trigonal Rb3LiMn2Cl8 [P-3m1, no. 164] | r2SCAN+U+rVV10 | splitting between the top valence band and the next same-spin band: 0.01 eV
triclinic C13H14CuN4O2S [P-1, no. 2] | r2SCAN+rVV10 | splitting between the top valence band and the next same-spin band: 0.05 eV
monoclinic CoW(PO4)2 [P2_1/m, no. 11] | r2SCAN+U | splitting between the top valence band and the next same-spin band: 0.48 eV
monoclinic K2ReI4Cl2 [C2/m, no. 12] | r2SCAN+rVV10 | splitting between the top valence band and the next same-spin band: 0.12 eV
orthorhombic Li3Cu2F7 [Cmc2_1, no. 36] | r²SCAN | splitting between the top valence band and the next same-spin band: 0.00 eV
tetragonal GdYO2Cl2 [P4mm, no. 99] | r²SCAN | splitting between the top valence band and the next same-spin band: 0.00 eV
orthorhombic C8H16CuN2O5 [Pmmn, no. 59] | r2SCAN+rVV10 | splitting between the top valence band and the next same-spin band: 0.00 eV
tetragonal K2CrH5 [P4/mmm, no. 123] | r²SCAN | splitting between the top valence band and the next same-spin band: 0.07 eV
CsGd2CuS4 [Cmcm] | r2SCAN+rVV10 | splitting between the top valence band and the next same-spin band: 0.00 eV
Cs8Ni3O8 [C2/m] | r2SCAN+U+rVV10 | splitting between the top valence band and the next same-spin band: 0.03 eV
orthorhombic Cs2VI5 [Fmm2, no. 42] | r2SCAN+U+rVV10 | splitting between the top valence band and the next same-spin band: 0.08 eV
monoclinic CsRbFe2Cl8 [C2/m, no. 12] | r2SCAN+U+rVV10 | splitting between the top valence band and the next same-spin band: 0.03 eV
tetragonal Tl2RuCl6 [I4/mmm, no. 139] | r2SCAN+rVV10 | splitting between the top valence band and the next same-spin band: 0.49 eV
orthorhombic Pr2Cu2O5 [Pbam, no. 55] | r²SCAN | splitting between the top valence band and the next same-spin band: 0.00 eV
orthorhombic Cs2MnAuSe4 [Amm2, no. 38] | r2SCAN+rVV10 | splitting between the top valence band and the next same-spin band: 0.00 eV
cubic Rb4Mg3MnF12 [Im-3m, no. 229] | r2SCAN+U | splitting between the top valence band and the next same-spin band: 0.00 eV | depth of the opposite-spin valence-band top below the VBM: 2.42 eV
tetragonal Zn3MnSe4 [I-42m, no. 121] | r²SCAN | splitting between the top valence band and the next same-spin band: 0.02 eV
trigonal CaTiIrO6 [P-31c, no. 163] | r²SCAN | splitting between the top valence band and the next same-spin band: 0.00 eV
tetragonal AgPdGaF6 [P4_2nm, no. 102] | r²SCAN | splitting between the top valence band and the next same-spin band: 0.00 eV
monoclinic K4IrO4 [C2/m, no. 12] | r²SCAN | splitting between the top valence band and the next same-spin band: 0.52 eV
monoclinic NaLiZn2F8 [C2/m, no. 12] | r²SCAN | splitting between the top valence band and the next same-spin band: 0.00 eV
tetragonal MnTl2SiPo4 [I-42m, no. 121] | r2SCAN+rVV10 | splitting between the top valence band and the next same-spin band: 0.22 eV
Zn2MnTe3 [Cc] | r2SCAN+rVV10 | splitting between the top valence band and the next same-spin band: 0.00 eV
GdYO2Se [P3m1] | r²SCAN | splitting between the top valence band and the next same-spin band: 0.00 eV